With r²SCAN+rVV10, we obtain for Se4 Te1 Tl2 (Pmn2$_{1}$) a magnetic moment of 0.00 μB per formula unit. With DFT (r2SCAN), we obtain for Cr1 O6 Y2 (Pnma) a magnetic moment of 0.00 μB per formula unit. With AM05, we obtain for Ca2 Mn2 N1 (P4/mmm) a magnetic moment of 0.00 μB per formula unit. With DFT (r2SCAN), we obtain for Ga4 O9 Sb2 (P$\bar{3}$c1) a magnetic moment of 0.00 μB per formula unit. With DFT (r2SCAN), we obtain for Mg1 N8 Sc1 Ti3 V3 (R$\bar{3}$m) a magnetic moment of 0.00 μB per formula unit. With DFT (r2SCAN), we obtain for TlBiCd2O6 (R3) a magnetic moment of 0.00 μB per formula unit. With PBE+U, we obtain for Cr4 Mn1 O7 (Cc) a magnetic moment of 0.00 μB per formula unit. With revPBE, we obtain for Cs2MnH5F (I4mm) (remark: another spin order may be lower) a magnetic moment of 3.00 μB per formula unit. Calculations on Co5 Fe4 (I4/mmm) with DFT (r2SCAN) yield a magnetic moment of 20.89 μB per formula unit. With DFT (r2SCAN), we obtain for Tl3PO4 (P63) a magnetic moment of 0.00 μB per formula unit. Calculations on Au8Sn3 (R-3c) with DFT (r2SCAN) yield a magnetic moment of 0.00 μB per formula unit. Calculations on O11 Pb1 Te5 (C2/c) with hybrid DFT (HSE06) yield a magnetic moment of 0.00 μB per formula unit. With DFT (r2SCAN), we obtain for Ga4 Ir5 Li9 (P$\bar{3}$m1) a magnetic moment of 0.00 μB per formula unit. With DFT (r2SCAN), we obtain for C48 Cr47 Hf1 (P$\bar{6}$2m) a magnetic moment of 0.00 μB per formula unit. Calculations on FeRe2O6 (P42/mnm) with DFT (r2SCAN) yield a magnetic moment of 0.00 μB per formula unit. Calculations on Cr1 Mo2 Si2 (P4/mbm) with DFT (r2SCAN) yield a magnetic moment of 0.00 μB per formula unit.